compound	space group	case	method	remark	Seebeck coefficient α for a doping density of 1e+18/cm³ at 600 K [uV/K]	Seebeck coefficient α for a doping density of 1e+19/cm³ at 600 K [uV/K]	Seebeck coefficient α for a doping density of 1e+20/cm³ at 600 K [uV/K]	Seebeck coefficient α for a doping density of 1e+21/cm³ at 600 K [uV/K]
Zn4KP3	R-3m	positive charge carriers (holes)	r2SCAN+SOC	The undoped crystal's own electrons and holes change the coefficient by 10 μV/K or more up to 10¹⁸ per cm³ at 600 K and up to 10¹⁹ at 900 K, and the second set's often at heavier doping and lower temperature too. Those values, of which some even have their sign reversed, hang on the gap, and on giving electrons and holes the same relaxation time. r2SCAN usually makes a gap too narrow. HSE06 gives these bands a gap of 1.17 eV	553	393	201	50